First-principles data

tetragonal AgInSe2 (103)/hexagonal CuScO2 (10-10) interface | r2SCAN+rVV10 | work of separation 0.795 J/m² | shortest distance across 2.19 Å | interface dipole 1.25 eV
NiAu2CuSn2 (space group Immm), pressurized to 4 GPa | HSE06 | computed band gap 0.00 eV
SrCu (space group P6_3/mmc) | r2SCAN+rVV10 | volume 30.6 Å³/atom
BeCdSe2 (space group Cm), -1.5% biaxial strain in the (010) plane | r²SCAN | energy relative to the unstrained cell 4.011 meV/atom | mean in-plane stress, positive in tension -1.933 GPa
BaAl2Te4 (space group P4/nbm), n-type conduction | HSE06+SOC | highest power factor over relaxation time (with a coefficient of at least 100 microvolt per K, 300 K) 2.3 ×10¹⁰ W/(m K² s) | highest power factor over relaxation time (with a coefficient of at least 100 microvolt per K, 600 K) 9.5 ×10¹⁰ W/(m K² s)
ordered Cd0.5Zn0.5Te (space group P3m1), Li atom occupying a Zn lattice site | HSE06 | transition level above valence band (0/-1) 0.08 eV | transition level below conduction band (0/-1) 1.61 eV
cubic LaPb3 (110)/cubic VN (100) interface | r2SCAN+rVV10 | work of separation 1.23 J/m² | shortest distance across 2.46 Å | contact potential -0.50 eV
chalcopyrite ZnSnAs2 | AMSET without the carriers' screening of phonons (r2SCAN's bands fitted to HSE06's, with spin-orbit coupling) | share of polar phonons in the pure crystal's scattering of holes at 600 K 82 % | ratio of the best axis's peak power factor with holes at 600 K by AMSET to the worst axis's at that doping 1.1 | peak power factor with holes at 600 K by AMSET along the best axis 44.5 μW/(cm K²) | conductivity with 10¹⁹ holes per cm³ at 600 K by AMSET 162 S/cm | mobility with 10¹⁹ holes per cm³ at 600 K by AMSET 101 cm²/(V s)
SrInGaF6 (space group P312) | r²SCAN (remark: has imaginary modes) | electronic permittivity 2.43 | refractive index 1.56 | birefringence 0.017 | reflectance below the gap 0.048 | electronic polarisability 12.6 Å³ per formula unit | highest polar longitudinal frequency 505 cm-1
NiPd(BO3)2 (space group R-3) | r2SCAN+U | energy above hull 0.0 meV/atom | density 5.22 g/cm³
RbCuCdF6 (space group Imma) | r²SCAN | energy above hull 6 meV/atom | cohesive energy 3.52 eV/atom | density 4.58 g/cm³
CsCoCl3 (space group P6_3/mmc) | HSE03 | computed band gap 2.89 eV
K3Sc2TiTe6 (space group C2/m) | r2SCAN+rVV10 | sizes of spin moments (with spin-orbit coupling, Ti) 0.92 μB
Sr3SbBr3 (space group Pm-3m) | HSE06 | mean electron mass 0.40 m_e
AgMg2AlS4 (space group I-42m), at 600 K | r²SCAN | cubic forces at classical thermal displacements percent of harmonic 29 | four phonon percent of heat carrying phonons scattering 36 | tunnelling percent of conductivity 16
SiAs2Te4 (space group R-3m) | HSE06+SOC | undoped Seebeck coefficient (c, 600 K) 99 μV/K
Ag2SnTeO6 (space group C2/m) | r²SCAN | field gradient Vzz (Ag) -4.53 ×10²¹ V/m² | field gradient's asymmetry (Ag) 0.45 | field gradient Vzz (Sn) -0.70 ×10²¹ V/m² | field gradient's asymmetry (Sn) 0.81 | field gradient Vzz (Te) 1.27 ×10²¹ V/m² | field gradient's asymmetry (Te) 0.87
ordered GeS0.5Te0.5 (space group Cm), biaxial ε∥ = -1%, (001) plane | PBEsol | lattice constant a 7.058 Å | lattice constant b 3.941 Å | lattice constant c 6.839 Å | density 5.627 g/cm³ | mean distance to the nearest neighbour 2.601 Å | shortest distance from Te to its first shell of neighbours 2.805 Å
Cu3BiS2Te2 (space group Cmm2) | HSE06 | computed band gap 0.00 eV
IrP2 (space group P2_1/c), O atom occupying a P lattice site, at (0.34, 0.62, 0.13), Wyckoff 4e, for the growth condition that minimizes the defect's E_f | r2SCAN with HSE06 band edges (remark: further charges may be stable) | formation energy with Fermi level in mid gap 1.64 eV
CuAu-ordered Ga0.5Al0.5N, pressurized to 10 GPa | r²SCAN | volume 10.4 Å³/atom
C49-TiSi2 on a Si (111) substrate | r²SCAN | interface energy 1.38 J/m²
ZrSnPtSe3Te3 (space group Cm) | PET-OMAD-S (machine-learned potential) (remark: doubtful: it includes the strain energy of another functional's geometry) | energy of formation -0.48 eV/atom
Ti2V2Ni (space group I4/mmm) | r²SCAN (remark: The state that began with all its spins parallel has lost its moments, and lies 1.8 meV per spin above this order in r2SCAN, which is far less than parallel spins do in the model. So its spins don't follow the model, and none of these values can be relied on) | mean spins with what they induce (V) 0.75 μB